compound, space group, case, theory, result
Sr3Fe2N4, Pnna, -, r²SCAN shifted to the HSE06 gap, refractive index at 589 nm (along a) 2.84; refractive index at 589 nm (along b) 3.35; refractive index at 589 nm (along c) 2.71
Zr5SSe9, P3m1, -, rVV10, volume 26 Å³/atom
hexagonal Cs2Ni3S4, P6_3/mmc, "substitutional nitrogen impurity at the sulfur site, 4e site (0, 0, 0.15)", r²SCAN+rVV10 with HSE06 band edges, zero phonon line (hole capture at charge -1) 1.43 eV; relaxation energy (hole capture at charge -1) 0.26 eV; mean phonon energy (hole capture at charge -1) 18 meV; lower bound on the Huang Rhys factor (hole capture at charge -1) 14.4; classical barrier to nonradiative capture (hole capture at charge -1) 1.35 eV; emission peak if radiative (hole capture at charge -1) 1.18 eV
rhombohedral Sc3C2, R-3m, -, r²SCAN+rVV10, mean Bader basin volume (Sc) 14.7 Å³; mean Bader basin volume (C) 19.6 Å³
orthorhombic Ca2InSn3, Cmmm, -, r2SCAN, unscreened plasma energy of free electrons 5.83 eV; least unscreened plasma energy over polarisations 4.75 eV; lowest plasmon 12.54 eV; plasmonic quality −ε1/ε2 at 633 nm 0.92; sunlight absorbed by an opaque piece 26 %; daylight through a 10 nm film 24 %
monoclinic Er3Si3O10F, P2_1/c, -, r2SCAN, field gradient Vzz (F) -2.80 ×10²¹ V/m²; field gradient's asymmetry (F) 0.11
La3Co4Zn2, C2/m, -, r2SCAN, log moment slope with log volume 1.57; hydrostatic bulk modulus 67.5 GPa
tetragonal Ca5Ag4Ga, P4/mmm, -, r2SCAN, unscreened plasma energy of free electrons 5.47 eV; least unscreened plasma energy over polarisations 4.59 eV; lowest plasmon 10.42 eV; plasmonic quality −ε1/ε2 at 633 nm 1.1; sunlight absorbed by an opaque piece 29 %; daylight through a 10 nm film 50 %
ZrTiCu, -, "(110)-oriented slab, ≈9 Å thick, Cu → Au substitution at the outermost Cu sites", v2-sregTM, magnetic moment 0.3 μB/atom
Zr5Cl4, P-3m1, -, r2SCAN, plasma frequency along a 2.63 eV; plasma frequency along b 2.63 eV; plasma frequency along c 0.00 eV
cubic CeEuCoH6, F-43m, -, r2SCAN, largest spin moment within a sphere 6.68 μB
monoclinic Ca3Pd7Ge4, C2/m, -, r2SCAN, states at the Fermi level 0.46 per eV per atom